Calculated properties

With r2SCAN+SOC, we obtain for n-type conduction in La2Si3O9 (P6_3/m, hexagonal) a thermoelectric power at room temperature and a carrier density of 1e+18 cm⁻³ of -617 μV/K, a thermoelectric power at room temperature and a carrier density of 1e+19 cm⁻³ of -420 μV/K, a thermoelectric power at room temperature and a carrier density of 1e+20 cm⁻³ of -237 μV/K and a thermoelectric power at room temperature and a carrier density of 1e+21 cm⁻³ of -102 μV/K.

With HSE06+SOC, we obtain for n-type conduction in BaGeTeO6 (P312, trigonal) a thermoelectric power at room temperature and a carrier density of 1e+18 cm⁻³ of -400 μV/K, a thermoelectric power at room temperature and a carrier density of 1e+19 cm⁻³ of -210 μV/K and a thermoelectric power at room temperature and a carrier density of 1e+20 cm⁻³ of -67 μV/K.

With HSE06+SOC, we obtain for holes in CuGe2P3 (Cc) a thermoelectric power at room temperature and a carrier density of 1e+18 cm⁻³ of 409 μV/K, a thermoelectric power at room temperature and a carrier density of 1e+19 cm⁻³ of 224 μV/K, a thermoelectric power at room temperature and a carrier density of 1e+20 cm⁻³ of 92 μV/K and a thermoelectric power at room temperature and a carrier density of 1e+21 cm⁻³ of 30 μV/K.

With r2SCAN+SOC, we obtain for n-type conduction in cubic perovskite strontium metasilicate a thermoelectric power at room temperature and a carrier density of 1e+18 cm⁻³ of -354 μV/K, a thermoelectric power at room temperature and a carrier density of 1e+19 cm⁻³ of -169 μV/K and a thermoelectric power at room temperature and a carrier density of 1e+20 cm⁻³ of -48 μV/K.

With r2SCAN+SOC, we obtain for hole carriers in Na2ZnS2 (Ibam, orthorhombic) a thermoelectric power at room temperature and a carrier density of 1e+18 cm⁻³ of 625 μV/K, a thermoelectric power at room temperature and a carrier density of 1e+19 cm⁻³ of 428 μV/K, a thermoelectric power at room temperature and a carrier density of 1e+20 cm⁻³ of 242 μV/K and a thermoelectric power at room temperature and a carrier density of 1e+21 cm⁻³ of 95 μV/K.

Calculations on electrons in Zn4In2O7 (P63/mmc) with r2SCAN+SOC yield a thermoelectric power at room temperature and a carrier density of 1e+18 cm⁻³ of -317 μV/K and a thermoelectric power at room temperature and a carrier density of 1e+19 cm⁻³ of -118 μV/K.

With r2SCAN+SOC, we obtain for electrons in MgCd3Te4 (P-43m) a thermoelectric power at room temperature and a carrier density of 1e+18 cm⁻³ of -232 μV/K, a thermoelectric power at room temperature and a carrier density of 1e+19 cm⁻³ of -82 μV/K and a thermoelectric power at room temperature and a carrier density of 1e+20 cm⁻³ of -23 μV/K.

With HSE06+SOC, we obtain for n-type conduction in B2S2O9 (C2, monoclinic) a thermoelectric power at room temperature and a carrier density of 1e+18 cm⁻³ of -433 μV/K, a thermoelectric power at room temperature and a carrier density of 1e+19 cm⁻³ of -240 μV/K, a thermoelectric power at room temperature and a carrier density of 1e+20 cm⁻³ of -84 μV/K and a thermoelectric power at room temperature and a carrier density of 1e+21 cm⁻³ of -15 μV/K.

With HSE06+SOC, we obtain for hole carriers in potassium aluminium tetrafluoride (P2_1/m, monoclinic) (remark: The holes are so heavy that they may hop rather than move in bands, which the calculation assumes) a thermoelectric power at room temperature and a carrier density of 1e+18 cm⁻³ of 804 μV/K, a thermoelectric power at room temperature and a carrier density of 1e+19 cm⁻³ of 606 μV/K, a thermoelectric power at room temperature and a carrier density of 1e+20 cm⁻³ of 407 μV/K and a thermoelectric power at room temperature and a carrier density of 1e+21 cm⁻³ of 209 μV/K.

With HSE06+SOC, we obtain for holes in alpha-LiAlO2 (R-3m) a thermoelectric power at room temperature and a carrier density of 1e+18 cm⁻³ of 722 μV/K, a thermoelectric power at room temperature and a carrier density of 1e+19 cm⁻³ of 524 μV/K, a thermoelectric power at room temperature and a carrier density of 1e+20 cm⁻³ of 326 μV/K and a thermoelectric power at room temperature and a carrier density of 1e+21 cm⁻³ of 135 μV/K.

With r2SCAN+SOC, we obtain for hole carriers in PdSi3P2 (P1, triclinic) (remark: The undoped crystal's own electrons and holes change the coefficient by 10 μV/K or more up to 10¹⁸ per cm³ at 300 K, up to 10¹⁹ at 600 K and up to 10²⁰ at 900 K, and the second set's often at heavier doping and lower temperature too. Those values, of which some even have their sign reversed, hang on the gap, and on giving electrons and holes the same relaxation time. r2SCAN usually makes a gap too narrow. HSE06 gives these bands a gap of 0.35 eV) a thermoelectric power at room temperature and a carrier density of 1e+18 cm⁻³ of 138 μV/K, a thermoelectric power at room temperature and a carrier density of 1e+19 cm⁻³ of 266 μV/K, a thermoelectric power at room temperature and a carrier density of 1e+20 cm⁻³ of 125 μV/K and a thermoelectric power at room temperature and a carrier density of 1e+21 cm⁻³ of 41 μV/K.

With r2SCAN+SOC, we obtain for n-type conduction in SrAg2MgF6 (P2_1/c, monoclinic) a thermoelectric power at room temperature and a carrier density of 1e+18 cm⁻³ of -409 μV/K, a thermoelectric power at room temperature and a carrier density of 1e+19 cm⁻³ of -218 μV/K and a thermoelectric power at room temperature and a carrier density of 1e+20 cm⁻³ of -71 μV/K.

Calculations on hole carriers in SiN2 (Pa-3, cubic) with HSE06+SOC yield a thermoelectric power at room temperature and a carrier density of 1e+18 cm⁻³ of 657 μV/K, a thermoelectric power at room temperature and a carrier density of 1e+19 cm⁻³ of 459 μV/K, a thermoelectric power at room temperature and a carrier density of 1e+20 cm⁻³ of 263 μV/K and a thermoelectric power at room temperature and a carrier density of 1e+21 cm⁻³ of 88 μV/K.

With r2SCAN+SOC, we obtain for electrons in PtAs2 (Pa-3) (remark: The undoped crystal's own electrons and holes change the coefficient by 10 μV/K or more up to 10¹⁸ per cm³ at 600 K and up to 10¹⁹ at 900 K, and the second set's often at heavier doping and lower temperature too. Those values hang on the gap, and on giving electrons and holes the same relaxation time. r2SCAN usually makes a gap too narrow. HSE06 gives these bands a gap of 0.64 eV) a thermoelectric power at room temperature and a carrier density of 1e+18 cm⁻³ of -356 μV/K, a thermoelectric power at room temperature and a carrier density of 1e+19 cm⁻³ of -175 μV/K, a thermoelectric power at room temperature and a carrier density of 1e+20 cm⁻³ of -61 μV/K and a thermoelectric power at room temperature and a carrier density of 1e+21 cm⁻³ of -37 μV/K.

With r2SCAN+SOC, we obtain for n-type conduction in titanium pyroarsenate (C2/c, monoclinic) a thermoelectric power at room temperature and a carrier density of 1e+18 cm⁻³ of -603 μV/K, a thermoelectric power at room temperature and a carrier density of 1e+19 cm⁻³ of -407 μV/K, a thermoelectric power at room temperature and a carrier density of 1e+20 cm⁻³ of -228 μV/K and a thermoelectric power at room temperature and a carrier density of 1e+21 cm⁻³ of -97 μV/K.

Calculations on hole carriers in Ba3SrSn2O6 (P-3m1, trigonal) with HSE06+SOC yield a thermoelectric power at room temperature and a carrier density of 1e+18 cm⁻³ of 476 μV/K, a thermoelectric power at room temperature and a carrier density of 1e+19 cm⁻³ of 282 μV/K, a thermoelectric power at room temperature and a carrier density of 1e+20 cm⁻³ of 115 μV/K and a thermoelectric power at room temperature and a carrier density of 1e+21 cm⁻³ of 33 μV/K.